DFT results

Task: estimate the r²SCAN result for lanthanum sesquioxide (La₂O₃) [P6/mmm].
Answer: volume of the conventional unit cell 114.3 Å³ and number of atoms in the cell 5

Task: estimate the r2SCAN+rVV10 result for P₂₀Pt₉Si [P2₁/c].
Answer: unit cell volume (60 atoms) 933.0 Å³

Q: What does PBEsol give for B1 vanadium(IV) carbide?
A: The cell volume (8 atoms) is 70.52 Å³ and the volume per atom is 8.815 Å³.

Q: What does r²SCAN give for AlGa₃InP₅ [R3m]?
A: The conventional cell volume (hexagonal axes) is 641.4 Å³, the number of atoms in the cell is 30 and the volume per atom is 21.38 Å³.

Q: What does PBEsol give for Ag₂TaW [Imm2]?
A: The unit cell volume (8 atoms) is 135.7 Å³.

Task: estimate the r²SCAN result for L12 Fe₃Ni.
Answer: unit-cell volume (4 atoms) 46.64 Å³

Q: What does PET-OMAD-S (machine-learned potential) give for fcc metallic silver?
A: The unit cell volume is 66.40 Å³ and the number of atoms in the cell is 4.

Q: What does optB86b-vdW give for Sn3Ge7C2 [Cm]?
A: The unit cell volume (24 atoms) is 528.9 Å³.

Task: estimate the r²SCAN result for BaB5C2N2H3 [Pc].
Answer: unit cell volume 263.9 Å³ and number of formula units Z 2

Task: estimate the r²SCAN result for Ag₂HgMoS₄ [I4̄2m].
Answer: unit cell volume 387.2 Å³ and number of formula units Z 2

Q: What does MACE-MPA-0 (machine-learned potential) give for BLaSc₃ [Pm3̄m]?
A: The unit-cell volume is 113.1 Å³ and the number of atoms in the cell is 5.

Q: What does r²SCAN give for GaHfN [P3m1]?
A: The unit cell volume is 170.2 Å³ and the number of atoms in the cell is 12.

Q: What does r²SCAN give for TaTi3Co12 [Immm] (remark: doubtful)?
A: The unit cell volume is 382.2 Å³ and the number of formula units Z is 2.

Task: estimate the PBEsol result for AlAs₂Ga₂P [Imm2].
Answer: unit-cell volume (12 atoms) 262.6 Å³

Q: What does r²SCAN give for Al₃Ca₂Ge [R3̄m]?
A: The cell volume (hexagonal axes) is 371.9 Å³ and the number of formula units Z is 3.

Q: What does PBE give for pyrophanite (manganese metatitanate)?
A: The conventional cell volume (hexagonal axes) is 327.3 Å³, the number of formula units Z is 6 and the volume per atom is 10.91 Å³.

Task: estimate the r²SCAN result for AsGaSc₄Te₂ [P2/m].
Answer: cell volume V 186.0 Å³ and number of formula units Z 1

Task: estimate the r²SCAN result for O₄Ra₂Zr [I4/mmm].
Answer: conventional cell volume (14 atoms) 250.3 Å³ and volume per atom 17.88 Å³

Q: What does LDA give for GaInSeTe [R3m]?
A: The unit-cell volume (hexagonal axes, 12 atoms) is 345.8 Å³ and the volume per atom is 28.82 Å³.

Task: estimate the vdW-DF3-opt2 result for AsCd₂I [I4̄2d].
Answer: unit cell volume 546.3 Å³ and number of formula units Z 4

Task: estimate the r2SCAN+rVV10 result for F₃NaTl₂ [R3m].
Answer: conventional cell volume (hexagonal axes) 383.4 Å³ and number of atoms in the cell 18

Q: What does r2SCANh give for BiIn₁₅O₄₈Sc₁₆ [R3]?
A: The cell volume (hexagonal axes) is 2930 Å³, the number of formula units Z is 3 and the volume per atom is 12.21 Å³.

Task: estimate the HSE06 result for CoPd₃ [I4/mmm].
Answer: unit cell volume (Z = 2) 118.0 Å³ and volume per atom 14.75 Å³

Q: What does MS-PBEl give for Mo₃W [Fm3̄m]?
A: The unit cell volume is 250.0 Å³, the number of atoms in the cell is 16 and the volume per atom is 15.63 Å³.